formula; space group; functional; result
B2 AuY; Pm-3m; DFT-PBE; cell volume V (2 atoms) 46.85 Å³
Y5PTe4; I4/mmm; r2SCAN+rVV10; cell volume V (20 atoms) 554.2 Å³
LiNbOsSn; F-43m; MACE-MPA-0 (machine-learned potential); "unit-cell volume 252.8 Å³; number of formula units Z 4"
BaAu3Si; R3m; DFT-PBEsol; conventional cell volume (hexagonal axes, 15 atoms) 338.6 Å³
YSc2In3Te6; C2/m; DFT-PBEsol; volume of the unit cell (24 atoms) 719.8 Å³
SnSi9; I-4; SevenNet-0 (machine-learned potential); "unit cell volume 429.5 Å³; number of formula units Z 2"
Mg2HgZnTe3Se; Pm; DFT (LDA); unit cell volume (8 atoms) 235.3 Å³
TaNbWC3; I4mm; PET-OMat-S (machine-learned potential); "volume of the unit cell 132.6 Å³; number of formula units Z 2"
Si3Ge2Sn; Imm2; DFT (LDA); conventional cell volume (Z = 2) 267.4 Å³
K3NbWO7; Cmc21; r2SCAN+rVV10; unit cell volume (Z = 4) 671.5 Å³
LaPtSbO6; P312; DFT-HSE06; "conventional cell volume 124.6 Å³; number of atoms in the cell 9"
HfGe2SiO8; Immm; PET-MAD-S 1.6 (machine-learned potential); "unit cell volume 234.8 Å³; number of atoms in the cell 24; volume per atom 9.785 Å³"
Mg4AgBi2Sb3; Pm; DFT-PBE; unit cell volume (10 atoms) 292.7 Å³
SrLaSi2; Pmc21; DFT-r2SCAN; "cell volume 212.1 Å³; number of formula units Z 2; volume per atom 26.51 Å³"
PbTiH4; R-3m; DFT-PBEsol; "cell volume V (hexagonal axes) 190.6 Å³; number of atoms in the cell 18; volume per atom 10.59 Å³"
Pt2AsP3; P21; DFT-r2SCAN; "cell volume (12 atoms) 194.8 Å³; volume per atom 16.24 Å³"
rock salt lead(II) selenide; Fm-3m; GFN1-xTB (tight binding); "volume of the unit cell (Z = 4) 207.8 Å³; volume per atom 25.98 Å³"
Zn4SSe3; R3m; MACE-MPA-0+D3(BJ) (machine-learned potential); "unit cell volume (hexagonal axes) 527.4 Å³; number of atoms in the cell 24"
Sb2S2Se; Immm; DFT-PBEsol; "cell volume 264.0 Å³; number of formula units Z 2"
La2YF3Br6; C2/m; r2SCAN+D3(BJ); volume of the conventional unit cell (Z = 2) 730.8 Å³
ErBiO3; Ibca; r2SCAN+rVV10; "conventional cell volume 1247 Å³; number of atoms in the cell 80; volume per atom 15.59 Å³"
Ga3AlInBi3Sb2; P1; PET-OMat-S (machine-learned potential); "cell volume V 334.1 Å³; number of formula units Z 1"
Co3In2Sn; P6/mmm; DFT-PBEsol; "cell volume V 99.54 Å³; number of formula units Z 1"
Zr3Nb2C4; C2/m; DFT-r2SCAN; volume of the unit cell (Z = 2) 246.4 Å³
NaYbS2; R-3m; vdW-DF-cx; "volume of the unit cell (hexagonal axes) 261.5 Å³; number of formula units Z 3; volume per atom 21.79 Å³"
rock-salt LaTe; Fm-3m; r2SCAN+rVV10; "cell volume 269.8 Å³; number of formula units Z 4"
cubic gallium(III) nitride; -; GFN1-xTB (tight binding); conventional cell volume (8 atoms) 103.3 Å³
AuSbI4; C2/m; DFT-r2SCAN; volume of the conventional unit cell (Z = 2) 500.0 Å³
PbCaNb2O6; P4/mmm; DFT-PBEsol; cell volume (10 atoms) 128.7 Å³
Fe14CoPd; I4/mmm; DFT-PBEsol; conventional cell volume (32 atoms) 363.4 Å³
InSbTe3; R3m; r2SCAN+rVV10; "unit cell volume (hexagonal axes) 526.4 Å³; number of formula units Z 3; volume per atom 35.09 Å³"
ScInPo2; P-3m1; SCAN; "unit cell volume 131.3 Å³; number of atoms in the cell 4; volume per atom 32.82 Å³"